First-principles data

Task: estimate the PET-OMat-S (machine-learned potential) result for BaEu4Sc (P4/mmm).
Answer: volume of the conventional unit cell 253.0 Å³, number of atoms in the cell 6 and volume per atom 42.17 Å³

Q: What does DFT (r2SCAN) give for Fe2NiPt3 (P4/mmm)?
A: The volume of the unit cell is 81.90 Å³, the number of formula units Z is 1 and the volume per atom is 13.65 Å³.

Q: What does DFT (r2SCAN) give for SrMgSiO4 (Pnma)?
A: The unit cell volume is 370.4 Å³ and the number of formula units Z is 4.

Q: What does DFT (LDA) give for Hg4Se3Te (Cm)?
A: The unit-cell volume is 468.2 Å³ and the number of formula units Z is 2.

Task: estimate the DFT (PBEsol) result for Mg3ZnCd6S2Te8 (P1) (remark: doubtful: it relaxed to a cell whose proportions differ from the given one's by over 8%).
Answer: unit cell volume (20 atoms) 620.1 Å³

Q: What does DFT (PBEsol) give for SnGe6Si (I-4)?
A: The volume of the unit cell is 379.3 Å³ and the number of formula units Z is 2.

Task: estimate the r²SCAN+rVV10 result for BaCuN (I4/mmm).
Answer: unit cell volume (Z = 8) 484.1 Å³ and volume per atom 20.17 Å³

Task: estimate the DFT (r2SCAN) result for CuBe3BS5 (C222_1).
Answer: unit cell volume 571.6 Å³ and number of atoms in the cell 40

Task: estimate the GFN1-xTB (tight binding) result for GeSi7 (Pmm2).
Answer: volume of the unit cell 178.2 Å³ and number of formula units Z 1

Q: What does DFT (PBEsol) give for trisodium bismuthide (Fm-3m)?
A: The conventional cell volume (Z = 4) is 439.3 Å³.

Task: estimate the DFT (r2SCAN) result for GaAlB (P-3m1).
Answer: volume of the conventional unit cell (Z = 2) 76.08 Å³ and volume per atom 12.68 Å³

Q: What does PBE0 give for CaNb2O6 (P-3)?
A: The conventional cell volume is 120.0 Å³ and the number of formula units Z is 1.

Q: What does r²SCAN+rVV10 give for La2MgN (R3m)?
A: The unit cell volume (hexagonal axes) is 312.7 Å³, the number of formula units Z is 3 and the volume per atom is 26.06 Å³.

Q: What does DFT (PBEsol) give for K3Ag3P2 (R-3m)?
A: The conventional cell volume (hexagonal axes, 24 atoms) is 615.3 Å³.

Task: estimate the MACE-MPA-0+D3(BJ) (machine-learned potential) result for Ga4NPAs2 (I-4).
Answer: unit-cell volume 299.8 Å³ and number of formula units Z 2

Q: What does DFT (PBEsol) give for ThHS (P4/nmm)?
A: The cell volume (6 atoms) is 95.46 Å³.